DFT results

Q: What does PBE0 give for the O_N-V_Si associate in sinoite (disilicon dinitride oxide) (remark: O_N–v_Si(-3) may not be converged; O_N–v_Si can rearrange into a lower defect; v_Si(-4) may not be converged; v_Si can rearrange into a lower defect)?
A: The binding energy (positive if they attract) (O_N(+1) + v_Si(-4) → O_N–v_Si(-3)) is 5.53 eV.

Task: estimate the r2SCAN result for the P_N-Si_Ga associate in GaN (gallium(III) nitride).
Answer: binding energy (positive if they attract) (P_N(0) + Si_Ga(+1) → P_N–Si_Ga(+1)) -0.06 eV

Q: What does r2SCAN give for the La_Hf-Y_Zr associate in HfZrO4 (hafnium zirconate) (space group Pc, no. 7) (ordered mixed crystal) (remark: the host may rearrange around La_Hf–Y_Zr(+1); the host may rearrange around La_Hf(+1))?
A: The binding energy (positive if they attract) (La_Hf(+1) + Y_Zr(0) → La_Hf–Y_Zr(+1)) is 0.14 eV.

Q: What does r2SCAN give for Cl on Te's site next to Cl on Te's site in ZnTe (space group F-43m) (remark: the host may rearrange around Cl_Te–Cl_Te(0); the host may rearrange around Cl_Te(-1))?
A: The binding energy (positive if they attract) (Cl_Te(-1) + Cl_Te(+1) → Cl_Te–Cl_Te(0)) is 0.81 eV.

Q: What does PBE0 give for N on O's site next to a vacancy of La in hexagonal La2O3 (space group P-3m1) (remark: N_O–v_La(+4) may not be converged; N_O(+4) may not be converged; the host may rearrange around v_La(0))?
A: The binding energy (positive if they attract) (N_O(+4) + v_La(0) → N_O–v_La(+4)) is 5.05 eV.

Task: estimate the HSE06 result for the Sc_Hf-Ti_Hf associate in HfO2 (hafnium dioxide) (space group Pca21, no. 29) (remark: some electrons of Sc_Hf–Ti_Hf(-6) may be the host's own; Sc_Hf–Ti_Hf(-6) may not be converged).
Answer: binding energy (positive if they attract) (Fermi level at the conduction band's bottom) -0.15 eV

Q: What does PBE0 give for the Cu_Zn-Li_i associate in ZnO (zinc(II) oxide)?
A: The binding energy (positive if they attract) (Cu_Zn(0) + Li_i(+1) → Cu_Zn–Li_i(+1)) is 0.16 eV.

Q: What does r2SCAN give for the Mg_Al-Mg_Al associate in AlN (aluminium nitride)?
A: The binding energy (positive if they attract) (Mg_Al(0) + Mg_Al(0) → Mg_Al–Mg_Al(0)) is 0.14 eV, the binding energy (positive if they attract) (Mg_Al(-1) + Mg_Al(0) → Mg_Al–Mg_Al(-1)) is 0.23 eV and the binding energy (positive if they attract) (Mg_Al(-1) + Mg_Al(-1) → Mg_Al–Mg_Al(-2)) is -0.62 eV.

Task: estimate the r2SCAN result for the Nb_Sn-V_Sn associate in rutile stannic oxide (remark: Nb_Sn–v_Sn(+1) can rearrange into a lower defect; the host may rearrange around Nb_Sn–v_Sn(+1); Nb_Sn–v_Sn can rearrange into a lower defect; v_Sn(0) can rearrange into a lower defect; the host may rearrange around v_Sn(0); v_Sn can rearrange into a lower defect).
Answer: binding energy (positive if they attract) (Nb_Sn(+1) + v_Sn(0) → Nb_Sn–v_Sn(+1)) 1.40 eV

Q: What does r2SCAN give for the La_Zr-Sc_Zr associate in baddeleyite (zirconium oxide) (remark: the host may rearrange around La_Zr–Sc_Zr(0))?
A: The binding energy (positive if they attract) (La_Zr(0) + Sc_Zr(0) → La_Zr–Sc_Zr(0)) is 1.00 eV.

Task: estimate the r2SCAN result for the N_P-V_P associate in GaP (gallium(III) phosphide) (remark: N_P–v_P(-3) can rearrange into a lower defect; N_P–v_P can rearrange into a lower defect; v_P(-3) can rearrange into a lower defect; v_P can rearrange into a lower defect; a lower state of v_P(-3) may be missing).
Answer: binding energy (positive if they attract) (N_P(0) + v_P(-3) → N_P–v_P(-3)) 0.38 eV

Task: estimate the HSE06 result for Mg on In's site next to interstitial F in bixbyite In2O3 (space group Ia-3) (remark: Mg_In–F_i can rearrange into a lower defect; F_i can rearrange into a lower defect).
Answer: binding energy (positive if they attract) (Fermi level at mid-gap) 0.08 eV and binding energy (positive if they attract) (Fermi level at the conduction band's bottom) -0.30 eV

Q: What does HSE06 give for the C_Ge-P_Ge associate in Ge (germanium)?
A: The binding energy (positive if they attract) (Fermi level at the valence band's top) is -0.46 eV, the binding energy (positive if they attract) (Fermi level at mid-gap) is -0.46 eV, the binding energy (positive if they attract) (Fermi level at the conduction band's bottom) is 0.06 eV and the binding energy (positive if they attract) (between neutral defects) is -0.13 eV.

Q: What does HSE06 give for the Ga_Sb-H_i associate in GaSb (gallium(III) antimonide) (remark: the host may rearrange around H_i(-1))?
A: The binding energy (positive if they attract) (Fermi level at the conduction band's bottom) is 0.87 eV.